First-principles data

* Bi2Se2Te, neutral vacant Te site (Va_Te) in a sheet, 35-atom cell: PBE height between the outermost atoms 7.364 Å, mean outward shift of the defect site's first shell of neighbours -0.100 Å, largest shift of a host atom 0.152 Å
* BiSb3Te6, neutral Sb-on-Te antisite (Sb_Te) (site 3 of 6) in a sheet, 20-atom cell: PBEsol height between the outermost atoms 7.361 Å, mean outward shift of the defect site's first shell of neighbours -0.060 Å, largest shift of a host atom 0.127 Å